Computed values

compound, space group, method, volume [Å³ per atom]
GaAl4Sb5 (gallium aluminum antimonide), Imm2, r²SCAN, 29.3